Compound	Space group	System	Theory	Remark	Result
In9GaSn2	Pmmm	-	r²SCAN	-	shear modulus μ 5.7 GPa; Young's modulus 16.5 GPa; transverse contraction ratio 0.44; mass density 7.17 g/cc; inverse volume compressibility 43.6 GPa; universal anisotropy index A^U 7.1
cubic NaCaIrH6	F-43m	free holes	r²SCAN + SOC	The holes are so heavy that they may hop rather than move in bands, which the calculation assumes	thermoelectric power (TEP) at 600 K with doping of 1e+18 per cubic centimetre 860 μV/K; thermoelectric power (TEP) at 600 K with doping of 1e+19 per cubic centimetre 662 μV/K; thermoelectric power (TEP) at 600 K with doping of 1e+20 per cubic centimetre 463 μV/K; thermoelectric power (TEP) at 600 K with doping of 1e+21 per cubic centimetre 262 μV/K
triclinic Ga2Al5P4As3	P1	neutral hydrogen interstitial defect (H(i)), 28-atom cell, from the pure elements	GGA-PBEsol	-	energy of formation 1.7 eV
orthorhombic Na3VOS3	Cmc21	-	r²SCAN	-	phonon cut-off frequency ν_max 917 cm⁻¹; maximum ωLO(Γ) 917 cm⁻¹; first moment of the normalized phonon density of states 234 cm⁻¹; ΘD from the first moment of the phonon DOS 449 K; width of the largest phonon bandgap 351 cm⁻¹; zero-point vibrational energy (ZPVE) 43.6 meV per atom
tetragonal ordered Sc3In0.5Ga0.5	P4/mmm	neutral gallium monovacancy (V(Ga)), 32-atom cell	HISS	-	density of states within about 0.4 eV of the Fermi energy 1.033 states/eV per atom
cubic Li2PtAl	F-43m	-	HSE	-	density of states within about 0.2 eV of the Fermi energy 0.297 states/eV per atom; mean Fermi velocity ⟨vF⟩ 9.950 10⁵ m/s
orthorhombic Bi2NiSbO8	Cmmm	-	r²SCAN+U	-	resistivity–mean free path product along the worst axis 109 ×10⁻¹⁶ Ω m²
tetragonal TiPt4Zn2Ga	P4/mmm	-	r²SCAN	-	resistivity–mean free path product along the worst axis 194 ×10⁻¹⁶ Ω m²